First-principles data

1. Mg2Zn2S3Te [R3m]: DFT (PBEsol) unit cell volume (hexagonal axes, 24 atoms) 552.8 Å³
2. BaTi2InO6 [Cm]: DFT (PBEsol) cell volume V (Z = 2) 308.9 Å³
3. monoclinic C14H12N2NiO2 [P2_1/c]: r²SCAN+rVV10 conventional cell volume 568.5 Å³, number of formula units Z 2
4. orthorhombic BiSbSe2S2 [Cmc2_1]: vdW-DF-cx volume of the conventional unit cell 605.8 Å³, number of atoms in the cell 24, volume per atom 25.24 Å³
5. monoclinic W2STe3 [Pm]: r²SCAN+D3(BJ) unit-cell volume 296.4 Å³, number of formula units Z 2
6. rhombohedral CsK2Au3Bi2 [R-3m]: SevenNet-l3i5 (machine-learned potential) volume of the unit cell (hexagonal axes, Z = 3) 834.6 Å³
7. tetragonal KLi2PS4 [I-42m]: r2SCAN meta-GGA unit-cell volume (Z = 2) 342.9 Å³
8. TiPtCu2 [Pmn21]: r2SCAN meta-GGA unit cell volume 107.7 Å³, number of formula units Z 2
9. PtTe2 [P-3m1]: DFT-LDA volume of the conventional unit cell (Z = 1) 70.31 Å³, volume per atom 23.44 Å³
10. tetragonal VW4Ge3 [I4/mcm]: r2SCAN meta-GGA volume of the unit cell 472.2 Å³, number of formula units Z 4
11. tetragonal SnZn3O4 [P4/mmm]: MACE-MPA-0 (machine-learned potential) unit cell volume 97.80 Å³, number of atoms in the cell 8
12. orthorhombic Ti8Si [Fmmm]: r2SCAN meta-GGA unit cell volume 1216 Å³, number of formula units Z 8
13. YNbO4 [P2/c]: PET-OMAD-S (machine-learned potential) unit-cell volume (Z = 2) 144.4 Å³
14. tetragonal TaNbO5 [I4mm]: DFT (PBE) cell volume 266.9 Å³, number of formula units Z 2
15. hexagonal Zr6RuAlC4 [P-6m2]: PET-MAD-S 1.6 (machine-learned potential) conventional cell volume (Z = 1) 184.8 Å³, volume per atom 15.40 Å³
16. Ti6RhTe [Pm-3]: DFT (PBE) volume of the conventional unit cell 133.8 Å³, number of formula units Z 1
17. hexagonal NaNbS2 [P-6m2]: r2SCAN meta-GGA unit cell volume (4 atoms) 71.99 Å³
18. orthorhombic KGaSnSe4 [I222]: HSE06 hybrid DFT unit-cell volume (14 atoms) 461.9 Å³, volume per atom 32.99 Å³
19. tetragonal GdRu2Si2 [I4/mmm]: r2SCAN meta-GGA volume of the unit cell 167.3 Å³, number of atoms in the cell 10
20. monoclinic Al4TiO8 [C2/m]: r²SCAN+rVV10 volume of the conventional unit cell 262.7 Å³, number of atoms in the cell 26, volume per atom 10.10 Å³
21. trigonal CaLaPd2As2 [P-3m1]: r2SCAN meta-GGA unit-cell volume 131.3 Å³, number of atoms in the cell 6
22. monoclinic AgRhS2 [P2_1/m]: r²SCANh conventional cell volume (8 atoms) 154.0 Å³, volume per atom 19.25 Å³
23. NaCaP [F-43m]: r2SCAN meta-GGA cell volume V (Z = 4) 308.8 Å³
24. TaMoSe3Te [Cm]: r²SCAN+D3(BJ) conventional cell volume 544.6 Å³, number of formula units Z 4
25. TlSmMo2O8 [P4/nnc]: r2SCAN meta-GGA volume of the unit cell 371.5 Å³, number of formula units Z 2
26. cubic Tl2AgScI6 [Fm-3m]: r2SCAN meta-GGA conventional cell volume 1589 Å³, number of atoms in the cell 40
27. Ca7Ag16PtTe16 [C2/m]: HSEsol volume of the unit cell 2098 Å³, number of formula units Z 2, volume per atom 26.22 Å³
28. Zn3PtSn8 [Pm-3m]: MS1 conventional cell volume 287.8 Å³, number of atoms in the cell 12
29. rhombohedral Tl3AsSe3 [R3m]: MACE-MPA-0 (machine-learned potential) unit cell volume (hexagonal axes, 21 atoms) 666.4 Å³
30. monoclinic ScGaAl2N4 [Pm]: PET-OMat-S (machine-learned potential) unit cell volume 94.67 Å³, number of formula units Z 1
31. TaSiAs [P4/nmm]: r2SCAN meta-GGA cell volume V (6 atoms) 96.52 Å³
32. orthorhombic ordered W0.25Mo0.75B [Amm2]: r2SCAN meta-GGA unit-cell volume 165.0 Å³, number of atoms in the cell 16